Calculated properties

Compound	Space group	Method	Wire-grid extinction ratio at 193 nm [dB]	Wire-grid transmittance at 193 nm [%]
TlScS$_{2}$	#194	Meep, on r²SCAN with the gap of HSE06	22.3	32
Nd$_{2}$HPO$_{2}$	#63	Meep, on r²SCAN+D4 with the gap of HSE06	36.6	20